DFT results

Cu2BeSiTe4 [#121]
functional: r²SCAN+rVV10
mean Bader basin volume (Cu): 16.3 Å³
mean Bader basin volume (Be): 3.3 Å³
mean Bader basin volume (Si): 17.4 Å³
mean Bader basin volume (Te): 36.2 Å³

Co2CrAl [Fm-3m]
functional: r2SCAN
mean Bader basin volume (Co): 15.0 Å³
mean Bader basin volume (Cr): 10.2 Å³
mean Bader basin volume (Al): 5.2 Å³

TiO(SeO4) [#62]
functional: r2SCAN
mean Bader basin volume (Ti): 7.0 Å³
mean Bader basin volume (Se): 8.2 Å³
mean Bader basin volume (O): 16.4 Å³

NbNiSi2 [#129]
functional: r2SCAN
mean Bader basin volume (Nb): 13.8 Å³
mean Bader basin volume (Ni): 11.6 Å³
mean Bader basin volume (Si): 14.8 Å³